* Nd2Ir (Pnma): r2SCAN, harmonic ratio of upper to lower edge energy of the lowest-energy phonon gap with the r2SCAN meta-GGA (taken as 1 if gapless) 1, zero-point vibrational energy (ZPVE) from the r2SCAN meta-GGA 17.2 meV per atom, vib. entropy (298 K, r2SCAN) 142.5 J/(mol K)
* CoNi2Pd (P4/mmm): r2SCAN distance to the convex hull 51 meV per atom, cohesive energy of the solid 4.50 eV per atom, DOS at the Fermi level 0.89 per eV per atom, γ_bare 8.36 mJ/(mol K²), density ρ 9.98 g/cc
* Mg5Pt4Au (P4/mmm): r2SCAN distance to the convex hull 5 meV per atom, cohesive energy of the solid 4.32 eV per atom, DOS at the Fermi level 0.22 per eV per atom, γ_bare 5.1 mJ/(mol K²), density ρ 11.52 g/cc, DFT+SOC formation energy -0.817 eV per atom
* SrZn2N2 (P-3m1): r2SCAN, harmonic ratio of upper to lower edge energy of the lowest-energy phonon gap with the r2SCAN meta-GGA (taken as 1 if gapless) 1.21, zero-point vibrational energy (ZPVE) from the r2SCAN meta-GGA 48.9 meV per atom, vib. entropy (298 K, r2SCAN) 124.5 J/(mol K)
* Y2PdCu3 (Fmmm): r2SCAN distance to the convex hull 46 meV per atom, cohesive energy of the solid 4.41 eV per atom, DOS at the Fermi level 0.65 per eV per atom, γ_bare 9.24 mJ/(mol K²), density ρ 7.03 g/cc
* YIn8 (I4/mmm): r2SCAN cohesive energy of the solid 2.74 eV per atom, DOS at the Fermi level 0.45 per eV per atom, γ_bare 9.54 mJ/(mol K²), density ρ 7.24 g/cc
* marcasite-type nickel diarsenide (NiAs2): PBEsol+DMFT Sommerfeld constant 3.489 mJ/(mol K²)
* SrMg2Ga (P4/nmm): r2SCAN distance to the convex hull 52 meV per atom, cohesive energy of the solid 2.25 eV per atom, DOS at the Fermi level 0.46 per eV per atom, γ_bare 4.40 mJ/(mol K²), density ρ 3.14 g/cc
* CuGa2 co-doped with Pt (1 of 7 Cu sites) and Pb (3 of 14 Ga sites): r2SCAN (remark: it fails the test of stability) volume change on formation from the elements -4.97 %, enthalpy of formation from the elements -0.0352 eV/atom, ΔE vs. competing phases 0.11 eV/atom
* amorphous In55Zn24Sn21 oxide: r2SCAN+rVV10 (remark: a learned potential made the glass) phonon contribution to the entropy at 300 K 2.67 k_B per atom, zero-point energy per atom 61.3 meV per atom
* Hf2Pd2Sn (P4/mbm): r2SCAN distance to the convex hull 65 meV per atom, cohesive energy of the solid 5.51 eV per atom, DOS at the Fermi level 0.40 per eV per atom, γ_bare 4.75 mJ/(mol K²), density ρ 12.07 g/cc, DFT+SOC formation energy -0.671 eV per atom
* InBi3 (R-3m), temperature: 300: PET-MAD, anharmonic (SCPH), at 300 K, on a structure that the potential relaxed and DFT didn't volume at 300 K from SCPH with a machine-learned potential 33.25 Å^3/atom, SCPH vibrational entropy S_vib at 300 K (MLIP) 229.6 J/(mol K)
* Y3CuAl2 (P4/mmm): r2SCAN distance to the convex hull 46 meV per atom, cohesive energy of the solid 4.27 eV per atom, DOS at the Fermi level 0.57 per eV per atom, γ_bare 8.10 mJ/(mol K²), density ρ 4.69 g/cc
* Sr2PtIn6 (P-3m1): r2SCAN distance to the convex hull 90 meV per atom, cohesive energy of the solid 3.16 eV per atom, DOS at the Fermi level 0.46 per eV per atom, γ_bare 9.81 mJ/(mol K²), density ρ 7.46 g/cc, DFT+SOC formation energy -0.525 eV per atom
* Hg2CdTeSe2 (Cmc21): r2SCAN+rVV10 phonon entropy at 50 K 82.2 J/(mol K), phonon entropy at 100 K 153.0 J/(mol K), phonon entropy at 200 K 244.8 J/(mol K), phonon entropy at 298 K 302.4 J/(mol K), phonon entropy at 600 K 405.6 J/(mol K), phonon entropy at 1000 K 481.2 J/(mol K)
* Sc2MgRh3 (P-3m1): r2SCAN distance to the convex hull 0.0 meV per atom, cohesive energy of the solid 5.29 eV per atom, DOS at the Fermi level 0.26 per eV per atom, γ_bare 3.66 mJ/(mol K²), density ρ 7.37 g/cc
* LaAg2In (Fm-3m): r2SCAN distance to the convex hull 15 meV per atom, cohesive energy of the solid 3.42 eV per atom, DOS at the Fermi level 0.36 per eV per atom, γ_bare 3.36 mJ/(mol K²), density ρ 8.35 g/cc
* Y2PtAl6 (P-3m1): r2SCAN distance to the convex hull 105 meV per atom, cohesive energy of the solid 4.59 eV per atom, DOS at the Fermi level 0.42 per eV per atom, γ_bare 8.91 mJ/(mol K²), density ρ 5.22 g/cc, DFT+SOC formation energy -0.648 eV per atom
* defect chalcopyrite cadmium aluminum sulfide (CdAl2S4): r2SCAN, quasi-harmonic to first order, at constant pressure, with the electrons' part, if any heat capacity at constant pressure at 300 K (r2SCAN) 150.5 J/(mol K)
* Sr3P4 (Fdd2): r2SCAN+rVV10 phonon entropy at 50 K 21.7 J/(mol K), phonon entropy at 100 K 73.5 J/(mol K), phonon entropy at 200 K 162.4 J/(mol K), phonon entropy at 298 K 224.0 J/(mol K), phonon entropy at 600 K 340.9 J/(mol K), phonon entropy at 1000 K 429.1 J/(mol K)
* NiAl5 (P4/mmm): r2SCAN distance to the convex hull 65 meV per atom, cohesive energy of the solid 3.98 eV per atom, DOS at the Fermi level 0.32 per eV per atom, γ_bare 4.56 mJ/(mol K²), density ρ 3.68 g/cc
* gallium orthovanadate (GaVO4) (Cc): a learned potential, harmonic, on a structure that the potential relaxed and DFT didn't first phononic band gap edge ratio from a machine-learned interatomic potential (upper/lower, 1 when there is no gap) 1.05, zero-point vibrational energy (ZPVE) from a machine-learning interatomic potential 76.8 meV per atom, S_vib (298 K, MLIP) 126.0 J/(mol K)
* RhNi4 (I4/mmm), +2% equibiaxial strain in (001), other strain components zero: PBEsol+DMFT Sommerfeld constant 60.40 mJ/(mol K²)
* Li2TaNbO4 (P-6m2): r2SCAN, harmonic ratio of upper to lower edge energy of the lowest-energy phonon gap with the r2SCAN meta-GGA (taken as 1 if gapless) 1, zero-point vibrational energy (ZPVE) from the r2SCAN meta-GGA 71.4 meV per atom, vib. entropy (298 K, r2SCAN) 120.8 J/(mol K)